Computed values

With r²SCAN+rVV10, we obtain for Pd4Mg4LiGeSb3 (Pmm2, #25) a ΔHf of -0.56 eV/atom.